Computed values

Compound, Space group, System, Functional, Remark, Formation energy from the elements [eV atom⁻¹]
AgRuTi4, "P4/mmm, No. 123", -, optPBE-vdW, -, -0.3
Ca0.244Pb0.756Se, "Fm-3m, No. 225", chemically disordered alloy, r²SCAN+rVV10, -, -1.1
CaZn2P2, P-3m1, -, PBE+D3, -, -0.7
NTiZnZr, "P2/m, No. 10", -, PBEsol, -, -1.1
CsTaCl3, P63/mmc, -, r²SCAN+rVV10, doubtful: it includes the strain energy of another functional's geometry, -1.5
Al2AuTi3, "P4/mmm, No. 123", -, r2SCAN, -, -0.4
AgAl2Ti, "P4/mmm, No. 123", -, r2SCAN, -, -0.3
MnN4Nb2Sr, "Cmcm, No. 63", -, r2SCAN, -, -1.1